| crystal | space group | theory | result |
|---|---|---|---|
| EuCdGeS4 | Ama2 | PBE0 | unit cell volume 689.9 Å³; number of atoms in the cell 28; volume per atom 24.64 Å³ |
| TaVAl | Cmcm | r²SCAN | unit cell volume 368.6 Å³; number of formula units Z 8 |
| rhombohedral Cd5S2Te3 | R3m | r²SCAN | unit cell volume (hexagonal axes) 932.6 Å³; number of formula units Z 3 |
| Rb2LiCrI6 | P-3m1 | r²SCAN | unit cell volume (Z = 1) 394.1 Å³ |
| tetragonal BMn2 | I4/mcm | r²SCAN | unit cell volume 102.7 Å³; number of formula units Z 4; volume per atom 8.556 Å³ |
| hexagonal OZr3 | P6322 | SevenNet-l3i5 (machine-learned potential) | unit cell volume (8 atoms) 145.6 Å³ |
| tetragonal GaLaMgTe4 | I-4 | r²SCAN+rVV10 | unit cell volume (Z = 2) 446.3 Å³ |
| tetragonal AgCuHgS4Si | I-4 | HSE | unit cell volume (16 atoms) 335.2 Å³ |
| cubic IrSi | P213 | GGA-PBE | unit cell volume 108.5 Å³; number of atoms in the cell 8; volume per atom 13.57 Å³ |
| PdZnIn4 | P4/mmm | N12 | unit cell volume 133.5 Å³; number of atoms in the cell 6; volume per atom 22.26 Å³ |
| tetragonal AlCuNi6 | P4/mmm | GGA-PBE | unit cell volume (8 atoms) 89.97 Å³; volume per atom 11.25 Å³ |
| Na2TlMnO4 | P2/m | r²SCAN+U | unit cell volume 97.04 Å³; number of formula units Z 1; volume per atom 12.13 Å³ |
| tetragonal Ga4S4Si | I-4 | r²SCAN+rVV10 | unit cell volume (18 atoms) 388.4 Å³ |
| rhombohedral Br5Re3Se2 | R3 | r²SCAN+rVV10 | unit cell volume (hexagonal axes, 60 atoms) 1783 Å³; volume per atom 29.72 Å³ |
| hexagonal PtTe | P63mc | r²SCAN+D4 | unit cell volume (8 atoms) 191.4 Å³ |
| orthorhombic Ca3Pt2Zn9 | Immm | r²SCAN | unit cell volume (Z = 2) 500.6 Å³ |
| monoclinic FeMgO6Si2 | C2/c | r²SCAN+U | unit cell volume (Z = 4) 444.4 Å³ |
| tetragonal PbS4Sr3 | P4/mmm | DFT-LDA | unit cell volume (Z = 1) 204.9 Å³; volume per atom 25.62 Å³ |
| tetragonal MgNOSc | P4/mmm | r²SCAN+D3(BJ)-ATM | unit cell volume 41.93 Å³; number of atoms in the cell 4 |
| monoclinic Cs2MoRu2Ta3Te6 | Pm | vdW-DF3-opt2 | unit cell volume (14 atoms) 405.7 Å³ |
| tetragonal Br5ClRb2Sn | I4mm | SCAN+rVV10 | unit cell volume 579.2 Å³; number of atoms in the cell 18; volume per atom 32.18 Å³ |
| tetragonal LaPRh | I41md | optB88-vdW | unit cell volume 252.4 Å³; number of formula units Z 4; volume per atom 21.04 Å³ |
| cubic In3Te4 | Fd-3m | GGA-PBE | unit cell volume 1974 Å³; number of formula units Z 8 |
| hexagonal Cu2Ti | P6/mmm | optB86b-vdW | unit cell volume (3 atoms) 39.15 Å³; volume per atom 13.05 Å³ |